| formula | symmetry | theory | result |
|---|---|---|---|
| NaYSe₂ | R3̄m | PET-MAD-S 1.6 (machine-learned potential) | unit cell volume (hexagonal axes) 306.9 Å³; number of atoms in the cell 12 |
| LiNbSeO₆ | R3 | DFT-r2SCAN | unit-cell volume (hexagonal axes) 280.0 Å³; number of atoms in the cell 27 |